compound	symmetry	functional	remark	result
gold monoiodide (AuI)	#63	BEEF-vdW	doubtful: it relaxed to a cell whose proportions differ from the given one's by over 8%	unit cell volume (8 atoms) 356.1 Å³
HfGeSe	P4/nmm	HSE06 hybrid DFT	-	unit cell volume (Z = 2) 112.4 Å³
ZrCu$_2$Si$_2$	#69	optPBE-vdW	-	unit cell volume (Z = 4) 295.0 Å³
silicon monoselenide (SiSe)	#36	optB86b-vdW	-	unit cell volume 194.4 Å³; number of formula units Z 4
Ba3Ta2O3S4	P63	GGA-PBEsol	-	unit cell volume 539.1 Å³; number of atoms in the cell 24
MgHgS$_2$	#166	SCAN+rVV10	-	unit cell volume (hexagonal axes) 283.0 Å³; number of atoms in the cell 12
CdMg$_3$Sn$_2$O$_8$	#44	MACE-MPA-0 (machine-learned potential)	-	unit cell volume 352.4 Å³; number of formula units Z 2
CrMn$_2$Ni	#225	GGA-PBEsol	doubtful	unit cell volume (Z = 4) 179.9 Å³
BAl$_2$As$_2$Sb	#156	PET-OMat-S (machine-learned potential)	-	unit cell volume (6 atoms) 134.5 Å³
Ag$_2$AuTaTe$_4$	#111	r2SCAN+rVV10	-	unit cell volume (8 atoms) 250.7 Å³; volume per atom 31.34 Å³
Fe$_2$CoNiB$_2$	#42	GGA-PBEsol	-	unit cell volume (Z = 4) 205.0 Å³
InBSb$_2$	#115	r2SCAN meta-GGA	-	unit cell volume 103.8 Å³; number of formula units Z 1; volume per atom 25.96 Å³
CaInCl$_3$	#63	DFT-LDA	-	unit cell volume (Z = 4) 509.0 Å³
Na2BaRuF8	P2/m	r2SCAN meta-GGA	-	unit cell volume 185.6 Å³; number of formula units Z 1
double perovskite Ba$_2$LuNbO$_6$	-	PET-OMat-S (machine-learned potential)	-	unit cell volume (40 atoms) 605.2 Å³; volume per atom 15.13 Å³
titanium trialuminide (TiAl$_3$)	#65	r2SCAN meta-GGA	-	unit cell volume (8 atoms) 127.7 Å³
Co$_2$GaGe	#225	TM	-	unit cell volume (16 atoms) 187.1 Å³
In$_2$GaSbN$_4$	#38	r2SCAN-L	-	unit cell volume 237.9 Å³; number of formula units Z 2
TaIr$_7$	#225	r2SCAN meta-GGA	-	unit cell volume 464.6 Å³; number of formula units Z 4
AgZrO(AsO$_4$)	#15	r2SCAN meta-GGA	-	unit cell volume (Z = 4) 448.3 Å³
TiPtNi2	Cmcm	r2SCAN meta-GGA	-	unit cell volume 202.7 Å³; number of formula units Z 4; volume per atom 12.67 Å³
CaY2SbN	P4/mmm	SG4	-	unit cell volume (Z = 1) 106.9 Å³
KCd$_4$La	#216	PET-MAD-S 1.6 (machine-learned potential)	-	unit cell volume 637.3 Å³; number of formula units Z 4
C16H28N2O2Zn	C2	rVV10	-	unit cell volume 1667 Å³; number of formula units Z 4